Simulation summary

Q: What does LDA give for trigonal Pb5Ge3O11 (P3)?
A: The unit cell volume (57 atoms) is 925.7 Å³.

Q: What does HSE06 give for monoclinic indium telluride In2Te (C2/m)?
A: The unit cell volume (12 atoms) is 379.5 Å³.

Q: What does CHGNet 0.3.0 (machine-learned potential) give for hexagonal NiTe?
A: The unit cell volume is 73.73 Å³ and the number of formula units Z is 2.

Q: What does Stillinger-Weber (force field) give for cubic ordered Cd0.25Zn0.75Se (P-43m)?
A: The unit-cell volume (8 atoms) is 191.2 Å³ and the volume per atom is 23.90 Å³.